Computed values

Compound & Symmetry & System & Functional & Remark & Result & lab value \\
\hline
orthorhombic Y$_2$PtCu & Pmc2$_1$, #26 & - & DFT-r2SCAN & - & shear modulus μ 30.2 GPa; Young's modulus 81.7 GPa; Poisson's ratio (μ) 0.35; density 8.29 g/cm³; inverse volume compressibility 91.3 GPa; universal anisotropy index (5G_V/G$_R$ + K$_V$/K$_R$ − 6) 0.16 & - \\
amorphous In$_{22.5}$Si$_{7.7}$Ga$_{4.1}$W$_{2.6}$O$_{63.1}$ & - & - & r²SCAN+rVV10 & a learned potential made the glass; this method failed its lab check; its conductivities tend to be low & Allen-Feldman thermal conductivity at 100 K 0.393 W/(m·K); Allen-Feldman thermal conductivity at 150 K 0.509 W/(m·K); Allen-Feldman thermal conductivity at 200 K 0.586 W/(m·K); Allen-Feldman thermal conductivity at 250 K 0.640 W/(m·K); Allen-Feldman thermal conductivity at 400 K 0.725 W/(m·K); Allen-Feldman thermal conductivity at 500 K 0.752 W/(m·K) & - \\
CuNi2Te4 & Fd-3m & - & DFT-r2SCAN & - & mean Cu Bader volume 17.0 Å3; mean Ni Bader volume 12.4 Å3; mean Te Bader volume 29.0 Å3 & - \\
CuGaSiSe4 & I-4 & (110) surface, ending in CuGaSe2 over SiSe2, from the bulk band edges & DFT-r2SCAN & - & surface IP 6.10 eV & - \\
monoclinic Ca$_2$LaNbO$_6$ & Pc, #7 & - & DFT-r2SCAN & - & average on-site IFC (Ca) 139 N/m; average on-site IFC (La) 190 N/m; average on-site IFC (Nb) 441 N/m; average on-site IFC (O) 167 N/m & - \\
orthorhombic SrCuVO$_4$(OH) & P2$_1$2$_1$2$_1$, #19 & - & DFT-HSE06 & - & size of the largest magnetic moment inside any copper atomic sphere 0.76 Bohr magnetons & - \\
triclinic CeGaSn$_2$Cl$_8$ & P$\bar{1}$, #2 & - & r²SCAN+U & - & size of the spin moment per cerium atom with spin-orbit interaction included 0.98 Bohr magnetons; total spin magnetic moment with spin-orbit coupling 0.99 μB per formula unit & - \\
tetragonal SrCu$_2$F$_8$ & I$\bar{4}$, #82 & - & DFT-r2SCAN & - & dE_g/dP -3.5 meV/GPa; calculated hydrostatic deformation potential of the gap (dE_g/dlnV) 0.12 eV; calculated slope of the minimum direct gap vs. ln(V/V$_0$) 0.12 eV; inverse volume compressibility 35.3 GPa & - \\
cubic BaCa$_3$Au & Pm$\bar{3}$m, #221 & - & DFT-r2SCAN & - & V$_{zz}$ at the Ba nucleus 0.00 ×10²¹ V/m²; V$_{zz}$ at the Au nucleus 0.00 ×10²¹ V/m² & - \\
rhombohedral BaPt$_2$Ga & R$\bar{3}$m, #166 & - & DFT-r2SCAN & - & mean Ba Bader volume 27.3 Å3; mean Pt Bader volume 25.7 Å3; mean Ga Bader volume 16.1 Å3 & - \\
tetragonal dizinc titanate & - & V$_{Ti}$ defect & r²SCAN with HSE06 band edges & further charges may be stable & transition level ε(2-/3-) measured from the VBM 1.81 eV; transition level ε(2-/3-) measured down from the CBM 2.35 eV; transition level ε(3-/4-) measured from the VBM 2.16 eV; transition level ε(3-/4-) measured down from the CBM 2.00 eV & - \\
amorphous germanium-antimony-tellurium-selenium (30 at.% Ge, 15 at.% Sb, 18 at.% Te and 37 at.% Se) & - & - & r²SCAN with HSE06's shift & a learned potential made the glass & n(1550 nm) 3.653 & - \\
trigonal RbNiPuBr$_6$ & P$\bar{3}$1c, #163 & - & r²SCAN+U & - & formation energy from the elements -1.53 eV per atom & - \\
monoclinic Li$_2$B$_6$O$_9$F$_2$ & Cc, #9 & negative charge carriers (e⁻) & r²SCAN+SOC & - & maximum power factor per unit relaxation time (PF/τ) at 300 K 3.4 ×10¹⁰ W/(m K² s); maximum power factor per unit relaxation time (PF/τ) at 600 K 9.7 ×10¹⁰ W/(m K² s); maximum power factor per unit relaxation time (PF/τ) at 900 K 16 ×10¹⁰ W/(m K² s) & - \\
BiCdO2I & P21/m & - & r²SCAN+rVV10 & - & formation energy from the elements -1.19 eV per atom & - \\
tetragonal Bi2IrHf4 & I4/mcm & - & DFT-r2SCAN & - & ρλ along the worst axis 99.5 ×10⁻¹⁶ Ω m² & - \\
monoclinic PmDyO$_2$Se & P2$_1$/m, #11 & - & DFT-r2SCAN & 4f levels left out & convex hull distance ΔE$_{hull}$ 11 meV/atom; density 7.15 g/cm³ & - \\
tetragonal LiFe$_2$AlRh$_2$O$_8$ & P4$_3$2$_1$2, #96 & (102) surface & r²SCAN+U & - & E$_{surf}$ 1.74 J m-2 & - \\
orthorhombic Y$_4$IrAl$_3$ & Pmm2, #25 & - & DFT-r2SCAN & - & orbital-resolved DOS at E$_F$ for Y 4d (eV⁻¹ per Y atom) 0.87; orbital-resolved DOS at E$_F$ for Ir 5d (eV⁻¹ per Ir atom) 0.35; orbital-resolved DOS at E$_F$ for Al 3p (eV⁻¹ per Al atom) 0.42 & - \\
HfPSe & P4/nmm & - & r²SCAN+rVV10 & - & occupation n_5d per Hf atom 3.0; occupation n_3p per P atom 3.4; occupation n_4p per Se atom 4.5; centre of gravity of the occupied Se 4p states with respect to the Fermi energy -4.18 eV & - \\
sillimanite (Al2SiO5) & Pnma & - & DD-RSH-CAM & - & calculated excess of the smallest direct bandgap over the fundamental bandgap at the DD-RSH-CAM level 0.14 eV & - \\
Ag5ZnSn & P4/mmm & - & DFT-r2SCAN & - & density of states at the Fermi level 0.33 per eV per atom & - \\
Cu2GaAlSe4 & I-42m & at 300 K & DFT-r2SCAN & - & phonon frequency below which 50% of the heat is carried 32 cm^-1; phonon frequency below which 90% of the heat is carried 81 cm^-1 & - \\
Ti2CuO & P4/nmm & - & DFT-r2SCAN & - & shear modulus μ 79 GPa; Young's modulus 208 GPa & - \\
Sr4AgAuN & Cmcm & - & DFT-r2SCAN & - & imaginary dielectric function ε$_2$ (interband only) at 3 eV 5.6; imaginary dielectric function ε$_2$ (interband only) at 5 eV 4.0 & - \\
BaAl2Se4 & Cccm & - & r²SCAN+rVV10 & - & V$_{zz}$ at the Ba nucleus 6.33 ×10²¹ V/m²; (V$_{xx}$ − V$_{yy}$)/V$_{zz}$ at the Ba site 0.21; absolute value of eQV_zz/h at the barium nucleus 36.1 MHz; Ba NQR frequency ν$_{NQR}$ (highest line) 18.2 MHz; V$_{zz}$ at the Al nucleus -0.75 ×10²¹ V/m²; (V$_{xx}$ − V$_{yy}$)/V$_{zz}$ at the Al site 0.22 & - \\
tetragonal BaSrTiO$_4$ & I4mm, #107 & holes & r²SCAN+SOC & - & Seebeck coefficient at 900 K and a carrier concentration of 1e+18 cm⁻³ 853 uV/K; Seebeck coefficient at 900 K and a carrier concentration of 1e+19 cm⁻³ 655 uV/K; Seebeck coefficient at 900 K and a carrier concentration of 1e+20 cm⁻³ 457 uV/K; Seebeck coefficient at 900 K and a carrier concentration of 1e+21 cm⁻³ 261 uV/K & - \\
MgTi5O11 & Cmc21 & - & DFT-r2SCAN & - & bulk modulus 127 GPa & - \\
Na2SrSnS4 & I-42m & - & GW (G0W0@LDA) & - & calculated smallest valence-to-conduction band gap at the same k-point 3.757 eV & Na2SrSnS4 (trigonal, R3c): band gap 3.12 eV \\
tetragonal CaNiRhGe$_2$ & I$\bar{4}$m2, #119 & - & DFT-r2SCAN & - & orbital-resolved DOS at E$_F$ for Ca 3d (eV⁻¹ per Ca atom) 0.31; orbital-resolved DOS at E$_F$ for Ni 3d (eV⁻¹ per Ni atom) 0.74; orbital-resolved DOS at E$_F$ for Rh 4d (eV⁻¹ per Rh atom) 0.67; orbital-resolved DOS at E$_F$ for Ge 4s (eV⁻¹ per Ge atom) 0.030; orbital-resolved DOS at E$_F$ for Ge 4p (eV⁻¹ per Ge atom) 0.37 & - \\
orthorhombic BaAu$_2$SiSe$_4$ & I222, #23 & - & DFT-r2SCAN & - & n (E ∥ a) 2.772; refractive index n$_b$ (E ∥ b) 2.583; n$_c$ 2.476 & - \\
cubic Ba$_2$NiUO$_6$ & Fm$\bar{3}$m, #225 & - & DFT-r2SCAN & - & cell volume per atom 14.5 Å3/atom & - \\